Computed values

| crystal | symmetry | theory | plasma frequency [eV] | RMS Fermi velocity [×10⁵ m/s] | ρ_0 × λ [×10⁻¹⁶ Ω m²] | ω_p,min [eV] | maximum plasma energy ħω_p [eV] | product of resistivity and electron mean free path along the most favourable axis [×10⁻¹⁶ Ω m²] |
|---|---|---|---|---|---|---|---|---|
| CaTiIr2Ga | I-4m2, No. 119 | r2SCAN | 3.30 | 3.86 | 18.7 | 3.16 | 3.36 | 18.6 |